r2SCAN gives Ruddlesden–Popper Ag₂La₂O₁₀Ti₃ a net moment of 0.00 μB per formula unit.
r2SCAN gives IrNi₂V (space group I4̄m2) a magnetic moment of 0.00 μB/formula unit.
optB86b-vdW gives MnO₄Pb₂ (space group P4̄2₁c) (remark: in its own antiferromagnetic order) a total magnetic moment per formula unit of 0.00 μB.
r2SCAN+rVV10 gives wurtzite lithium bromide a total magnetic moment per formula unit of 0.00 μB.
PBEsol predicts that CaHgNa (space group Pnma) has a net moment of 0.00 μB/formula unit.
r2SCAN gives HgO₄PZn (space group P1̄) a total spin moment of 0.00 μB/formula unit.
r2SCAN gives Y3Cu2 (space group Cmmm) a magnetic moment of 0.00 μB per formula unit.
r2SCAN+rVV10 gives europium(II) orthophosphate (space group P3̄) (remark: the magnetic order is undecided) a magnetic moment of 21.00 μB/formula unit.
r2SCAN+rVV10 gives Ga₂ISr₂ (space group P6₃/mmc) a magnetic moment per formula unit of 0.00 μB.
r2SCAN predicts that MnNiRhSn (space group F4̄3m) has a net magnetic moment of 5.0 μB per formula unit.
r2SCAN+rVV10 gives CeK₄Te₈Y₃ (space group R3̄m) a net magnetic moment of 1.00 μB per formula unit.
r2SCAN+rVV10 predicts that BiCu₄O₃ (space group P2₁/c) has a magnetic moment of 0.00 μB per formula unit.
HSE06 predicts that CoFe₇ (space group Fm3̄m) (remark: another spin order may be lower) has a total magnetic moment per formula unit of 21.30 μB.
r2SCAN+rVV10 gives CdCl2-type CdBr2 (space group R-3m) a total spin moment of 0.00 μB/formula unit.
r2SCAN+rVV10 gives La₂Te₅Yb₂ (space group Pmc2₁) (remark: the magnetic order is undecided) a total magnetic moment per formula unit of 0.03 μB.
PBEsol predicts that AgCoCu (space group Imm2) (remark: another spin order may be lower) has a magnetic moment of 1.63 μB/formula unit.
r2SCAN predicts that MoNiPt (space group Pmmn) has a magnetic moment per formula unit of 0.00 μB.
rVV10 gives Hf₃S₇SeV (space group P3m1) (remark: another spin order may be lower) a total magnetic moment of 1.03 μB/formula unit.
r2SCAN predicts that AsSTi₂ (space group P6̄m2) has a total spin moment of 0.8 μB per formula unit.
r2SCAN+SOC predicts that Co₂GaHf (space group Fm3̄m) (remark: other calculations of this phase find no net moment) has a total spin moment of 1.03 μB per formula unit.
r2SCAN+rVV10 gives Ni2Cu3Bi3 (space group P-3) (remark: the magnetic order is undecided) a total spin moment of 1.27 μB/formula unit.
r2SCAN+U predicts that BO₄V₂ (space group P2₁/c) has a net magnetic moment per formula unit of 0.00 μB.
r2SCAN+rVV10 gives Cu₂LaO₄Sb₂Se₂ (space group I4/mmm) a magnetic moment per formula unit of 0.00 μB.
PBE gives Cr2B (space group I4/mcm) a net magnetic moment per formula unit of 0.00 μB.
r2SCAN gives La₅Mg₄Zn (space group P4/mmm) a total magnetic moment of 0.00 μB per formula unit.
r2SCAN gives EuGa₂O₇Sb₂ (space group R32) a magnetic moment per formula unit of 6.99 μB.
r2SCAN predicts that Ce₆S₁₄Si₂Zn (space group P3) has a magnetic moment per formula unit of 6.00 μB.
r2SCAN predicts that AlFeLa₂O₆ (space group I4/m) (remark: not the ground state; doubtful: two programs disagree under PBEsol) has a total magnetic moment of 5.0 μB per formula unit.
r2SCAN gives BaSbSnZn₂ (space group P4/nmm) a total spin moment of 0.00 μB/formula unit.
r2SCAN+rVV10 gives Co₃Mn₄Pd (space group Im3̄m) (remark: another spin order may be lower) a magnetic moment of 17.25 μB/formula unit.
r2SCAN+rVV10 gives BiCl₆K₂Tl (space group Pc) a magnetic moment of 0.00 μB/formula unit.
r2SCAN gives Ba4Ni21Ga11 (space group Pmm2) (remark: the magnetic order is undecided) a magnetic moment of 1.92 μB per formula unit.